Calculated properties

According to r2SCAN, YMnAl3 (space group Pnma) has an E_above_hull of 114 meV atom⁻¹, a cohesive energy of 3.99 eV/atom, a density of states at the Fermi level of 0.44 per eV per atom, a band-structure Sommerfeld coefficient γ_band of 5.20 mJ/(mol K²) and a mass per unit volume of 3.99 g/cm^3.
According to r2SCAN, YRuGe2 (space group P21/m, #11) has an E_above_hull of 55 meV atom⁻¹, a cohesive energy of 5.22 eV/atom, a density of states at the Fermi level of 0.32 per eV per atom, a band-structure Sommerfeld coefficient γ_band of 3.04 mJ/(mol K²) and a mass per unit volume of 7.22 g/cm^3.